Rb3SbO4 in Imm2 by SevenNet-l3i5+D3(BJ) (machine-learned potential) → cell volume V (Z = 2) 380.3 Å³, volume per atom 23.77 Å³